- PdPtAgAu in R3m: DFT-r2SCAN resistivity times mean free path along worst axis 19.2 ×10⁻¹⁶ Ω m²